Calculated properties

Within B1WC, Mg2Hg3ZnS6 [P3m1] is found to have a volume of the unit cell (Z = 1) of 278.6 Å³.
trigonal CuNiIr [P3m1, No. 156] was studied in HSE06 hybrid DFT, where its cell volume equals 38.45 Å³ and its number of atoms in the cell equals 3.
Within PBE0, Ba2BiInSe5 [Cmc21] is found to have a volume of the conventional unit cell of 1113 Å³, a number of atoms in the cell of 36 and a volume per atom of 30.92 Å³.
Within r²SCAN+U, cubic CrIn$_{2}$LiCl$_{6}$ [Fm$\bar{3}$m, No. 225] is found to have a unit-cell volume (40 atoms) of 944.8 Å³ and a volume per atom of 23.62 Å³.